1. Fm-3m HfO2(110) on Im-3m W(110): r²SCAN+rVV10 (remark: an idealized interface; this method failed its lab check) ion-clamped inverse interfacial capacitance Ci⁻¹ -1.2 m²/F, additional equivalent oxide thickness (EOT) with clamped ions -0.4 Å